Computed values

orthorhombic Mg10Si3O18H4 (Pnn2, no. 34)
functional: HSEsol
polycrystalline shear modulus G: 101 GPa
E_iso: 250 GPa
Poisson's ratio of a randomly oriented polycrystal: 0.235
elastic tensor component C11: 290 GPa
elastic tensor component C12: 73.9 GPa
elastic tensor component C13: 99.0 GPa
expt.: Mg10Si3O18H4 (superhydrous B, Pnnm): shear modulus 96.99 GPa (Hill average of single-crystal elastic constants), Poisson's ratio 0.24 (Hill average of single-crystal elastic constants)

orthorhombic Pt3RhV2 (Pmm2, no. 25)
functional: r2SCAN
g(EF): 0.68 per eV per atom

trigonal MnLi2Br6 (P-31m, no. 162)
functional: r2SCAN+U+rVV10
mean Bader charge on lithium atoms: 0.90 e
mean Bader charge on manganese atoms: 1.44 e
mean Bader charge on bromine atoms: -0.54 e

monoclinic Ca4SbBr5 (C2/m, no. 12)
functional: r2SCAN
volume per atom: 33.6 A^3/atom

PtW2N3 (P-6m2), (11-20) surface
functional: r2SCAN
WF: 4.59 eV

SbAsS3 (Pnma)
functional: r2SCAN + SOC
intrinsic Seebeck coefficient at 900 K with DOS scattering: -701 μV K⁻¹

orthorhombic PtTaSe5 (Cmcm, no. 63)
functional: r2SCAN+rVV10
lightness (L*): 70
a* value: 1
CIELAB b*: 0.00
CIELAB chroma: 1

cubic AcAs (Fm-3m, no. 225)
functional: HSE06
calculated Eg (direct): 0.73 eV

orthorhombic ordered InSe0.25S0.75 (Pmn2_1, no. 31)
functional: r2SCAN+rVV10
electron effective mass along a: 0.30 m₀
electron effective mass along the b axis: 0.46 m₀
c-axis electron effective mass: 0.97 m₀

amorphous Si3N4, P dopant on a Si site (P_Si), site-averaged
functional: HSE06
remark: this method missed its lab check in oxides; a learned potential made the glass; only 3 of 6 sites gave a value
E_vert(0→+1) referenced to the valence band maximum: 0.71 eV
vertical transition level (0 → +1), depth below the conduction band minimum: 3.57 eV
E_vert(0→-1) referenced to the valence band maximum: 3.69 eV
vertical transition level (0 → -1), depth below the conduction band minimum: 0.58 eV
E_vert(-1→0) referenced to the valence band maximum: 0.73 eV
vertical transition level (-1 → 0), depth below the conduction band minimum: 3.61 eV

orthorhombic AlZnON (Pmc2_1, no. 26), C dopant on a N site (C_N)
functional: DD-RSH-CAM
charge-state transition level (+1/0) referenced to the VBM: 1.41 eV
donor ionization energy (+1/0): 3.05 eV
acceptor ionization energy (0/-1): 2.41 eV
charge-state transition level (0/-1) under the CBM: 2.05 eV

KBaHg6 (Amm2), (011) surface
functional: r2SCAN
surface energy σ: 0.32 J/m²

monoclinic PuCeCs2Se4 (P2/m, no. 10)
functional: r2SCAN+rVV10
number of 5f electrons per plutonium atom in filled states: 5.3
mean energy of the filled plutonium 5f states measured from the valence band edge: -1.10 eV
number of 4p electrons per selenium atom in filled states: 4.8
mean energy of the filled selenium 4p states measured from the valence band edge: -2.66 eV

LaCe3Y2N6 (C2/m)
functional: r2SCAN
lanthanum electric field gradient (Vzz): 3.24 ×10²¹ V/m²
electric field gradient asymmetry η at the lanthanum nucleus: 0.38
magnitude of e²qQ/h at the La site: 16.2 MHz
max. NQR freq. (La): 3.41 MHz
yttrium electric field gradient (Vzz): -0.95 ×10²¹ V/m²
electric field gradient asymmetry η at the yttrium nucleus: 0.33

TaPd6Cu (P4/mmm)
functional: r2SCAN
tantalum electric field gradient (Vzz): -7.88 ×10²¹ V/m²
electric field gradient asymmetry η at the tantalum nucleus: 0.00
magnitude of e²qQ/h at the Ta site: 604 MHz
max. NQR freq. (Ta): 129 MHz
copper electric field gradient (Vzz): 0.70 ×10²¹ V/m²
electric field gradient asymmetry η at the copper nucleus: 0.00

hexagonal Au2Ba (P6/mmm, no. 191), Si in dilute solid solution
functional: r2SCAN
remark: it replaces Au
enthalpy of dissolution per solute atom at saturation: 0.57 eV
volume change ΔV: -7.5 Å³ per solute atom

TbFeO3 (Pnma)
functional: r2SCAN+D3
remark: 4f moments left out
spin magnetic moment μS on the iron atom: 3.79 Bohr magnetons
expt.: ordered moment 4.8 μB (orthorhombic perovskite, for Fe, neutron diffraction)

rhombohedral TaBiCa2O6 (R-3, no. 148)
functional: HSE06
calculated band gap Eg: 3.43 eV

orthorhombic Pt3Ru (Pmmm, no. 47)
functional: rSCAN
remark: doubtful
average Fermi velocity: 3.441 10⁵ m/s

orthorhombic ScBeKS3 (Cmcm, no. 63)
functional: r2SCAN shifted to the HSE06 gap
static index of refraction (electronic only): 2.20
high-frequency dielectric constant: 4.82
refractive index n (λ = 589 nm): 2.31
zero-frequency electronic birefringence Δn(0): 0.153
birefringence at 589 nm: 0.207
Abbe's number: 14

tetragonal GaTi2Sb3 (P-4m2, no. 115)
functional: r2SCAN
remark: metallic, and in good metals electrons carry most of the heat
electron thermal conductivity ke at 300 K (WF law): 21 W/(m K)
K/μ: 1.35
longitudinal sound velocity: 5.19 km/s
transverse elastic wave velocity vt: 3.17 km/s
Debye velocity: 3.50 km/s
T_Debye: 382 K
minimum lattice thermal conductivity κ_min: 0.86 W/(m K)

tetragonal Rh9Co2Fe (P4/mmm, no. 123)
functional: r2SCAN
iron electric field gradient (Vzz): -0.75 ×10²¹ V/m²
electric field gradient asymmetry η at the iron nucleus: 0.00
cobalt electric field gradient (Vzz): 0.36 ×10²¹ V/m²
electric field gradient asymmetry η at the cobalt nucleus: 0.00
magnitude of e²qQ/h at the Co site: 3.63 MHz
max. NQR freq. (Co): 0.778 MHz

wurtzite-stannite Cu2HgGeS4 (Pmn21), Ge on Cu's site, in the growth that favours it most
functional: r2SCAN with HSE06 band edges
remark: further charges may be stable
defect formation energy at mid-gap: 1.50 eV

AgPdRhO4 (Imma), at 300 K
functional: r2SCAN
phonon thermal conductivity along the a axis: 7.0 W/(m K)
phonon thermal conductivity along b: 6.0 W/(m K)
lattice part of the thermal conductivity along c: 6.6 W/(m K)

Fe2ScO2(BO3) (Pbam)
functional: r2SCAN+U
number of 3d electrons per iron atom in filled states: 6.2
mean energy of the filled iron 3d states measured from the valence band edge: -3.68 eV
number of 3d electrons per scandium atom in filled states: 1.2
mean energy of the filled scandium 3d states measured from the valence band edge: -4.88 eV
number of 2p electrons per boron atom in filled states: 1.0
mean energy of the filled boron 2p states measured from the valence band edge: -6.51 eV

tetragonal Au8Cr (110) surface (I4/mmm, no. 139), 12.2 Å thick
functional: r2SCAN+rVV10
WF: 5.03 eV

ZrTiPdCu (P4mm)
functional: r2SCAN
Ti–Pd nearest-neighbor distance: 2.67 angstrom
Pd–Cu nearest-neighbor distance: 2.68 angstrom
Zr–Cu nearest-neighbor distance: 2.78 angstrom

LiCeSn2Br8 (P2/m)
functional: r2SCAN+U
hull distance: 46 meV/atom
crystal density: 4.14 g/cm^3

trigonal AlZn2AsS2 (P3m1, no. 156)
functional: r2SCAN
compression modulus: 75 GPa

trigonal potassium hexafluorogermanate, n-type carriers
functional: r2SCAN + SOC
S at carrier concentration 1e+18 cm⁻³ and T = 300 K: -439 μV K⁻¹
S at carrier concentration 1e+19 cm⁻³ and T = 300 K: -246 μV K⁻¹
S at carrier concentration 1e+20 cm⁻³ and T = 300 K: -88 μV K⁻¹
S at carrier concentration 1e+21 cm⁻³ and T = 300 K: -21 μV K⁻¹

orthorhombic CuLaBaSe3 (001) surface (Pnma, no. 62), Ba-terminated, with Se beneath, from the bulk band edges
functional: HSE06
surface ionization energy: 3.41 eV

rhombohedral CeNaSe2 (R-3m, no. 166)
functional: r2SCAN+rVV10
remark: without LO-TO splitting
highest optical phonon frequency at Γ: 185 cm-1